crystal  symmetry  functional  quasiparticle weight at valence top  quasiparticle weight at conduction bottom
TiCaN₂  Pmmn  GW (G0W0 from r2SCAN)  0.74  0.75
AgCd2InS4  I-42m  GW (G0W0 from r2SCAN)  0.76  0.80